{"compound": "β-Na2ThF6", "system": "Cl_F (3-fold site), 1-in-18 replacement", "method": "r2SCAN+D3(BJ)-ATM", "substitutional energy [eV]": 2.23}
{"compound": "CdCl2", "space_group": "R-3m", "system": "(0001) surface", "method": "r2SCAN+rVV10", "surface energy γ [J/m2]": 0.11}
{"compound": "2H-AlN", "system": "S_N-N_i", "method": "r²SCAN", "remark": "S_N–N_i(+4) has rearranged away from the named sites; S_N–N_i(+4) may not be converged; the host may rearrange around S_N–N_i(+2)", "transition level ε(+4/+2) measured from the VBM [eV]": 0.02}
{"compound": "Cd2AsCl2", "space_group": "P21/c", "method": "r2SCAN+rVV10", "mean Cd Bader volume [Å3]": 21.1, "mean As Bader volume [Å3]": 27.0, "mean Cl Bader volume [Å3]": 29.1}
{"compound": "Ca2Au5Al2", "space_group": "P4/mmm", "method": "r²SCAN", "zz component of the Al electric-field-gradient tensor in its principal axis system [×10²¹ V/m²]": 0.23, "aluminum electric field gradient (EFG) asymmetry parameter": 0.00, "Al quadrupolar coupling magnitude [MHz]": 0.824, "frequency of the uppermost Al NQR line [MHz]": 0.247}
{"compound": "SrBi2Ta2O9", "space_group": "Aea2", "system": "(100) face, terminated by a half-occupied layer of O over SrBi2Ta2O3, from the bulk band edges", "method": "HSE06", "VBM depth below vacuum [eV]": 7.80}
{"compound": "ordered In0.5Ga0.5F3", "space_group": "R-3", "system": "temp. 600 K", "method": "r²SCAN", "frequency at 50% cumulative lattice thermal conductivity for 100 nm grains [1/cm]": 63, "frequency at 90% cumulative lattice thermal conductivity for 100 nm grains [1/cm]": 284}
{"compound": "Mn3OF5", "space_group": "C2/m", "system": "at 600 K", "method": "r2SCAN+U", "lattice thermal conductivity κL of an individual 100 nm crystallite along the a axis [W/(m·K)]": 2.6, "lattice thermal conductivity along the b axis within a single 100 nm grain [W/(m·K)]": 2.1, "phonon thermal conductivity in the c direction inside one 100 nm grain [W/(m·K)]": 2.2}
{"compound": "Pt8B3C", "space_group": "P4/mmm", "method": "MACE-MPA-0 (machine-learned potential)", "lowest q = 0 optical phonon frequency ν_opt (minus sign if imaginary) [1/cm]": -336.0}
{"compound": "Ni2B", "space_group": "P-62m", "method": "MACE-MPA-0 (machine-learned potential)", "formation energy from the elements [eV/atom]": -0.24, "experimental value": "Ni2B (tetragonal, I4/mcm): formation enthalpy = -63.8 kJ/mol (298 K)"}
{"compound": "amorphous MgAl2O4", "system": "interstitial F, mean over sites, Fermi level at the valence band's top, against F2 molecules", "method": "r²SCAN", "remark": "the same calculation in HSE06 failed its lab check; a learned potential made the glass", "defect formation enthalpy in charge state 0 [eV]": -1.28, "defect formation enthalpy in charge state -1 [eV]": -1.15}
{"compound": "Nb2AlC MAX phase", "space_group": "P63/mmc", "system": "at 600 K", "method": "r²SCAN", "phonon frequency below which 50% of the heat is carried [1/cm]": 153, "phonon frequency below which 90% of the heat is carried [1/cm]": 232}
{"compound": "Nb2Pt", "space_group": "I4/mcm", "system": "(101) face, thickness t = 10.0 Å", "method": "HSE06", "remark": "doubtful: it includes the strain energy of another functional's geometry", "surface energy γ [J/m2]": 2.59}
{"compound": "TiNi4As2", "space_group": "P42/mnm", "method": "r²SCAN", "3d-projected local density of states at the Fermi level per eV per titanium atom": 1.42, "3d-projected local density of states at the Fermi level per eV per nickel atom": 0.70, "4s-projected local density of states at the Fermi level per eV per arsenic atom": 0.027, "4p-projected local density of states at the Fermi level per eV per arsenic atom": 0.23}
{"compound": "In3GaN3Sb", "space_group": "Pm", "method": "PET-MAD-S 1.6 (machine-learned potential)", "atomic volume [Å³ per atom]": 18.8}
{"compound": "Ti2N2S", "space_group": "P63/mmc", "system": "(10-10) face, terminated by a half-occupied layer of S over TiN", "method": "r²SCAN", "surface energy γ [J/m2]": 1.02}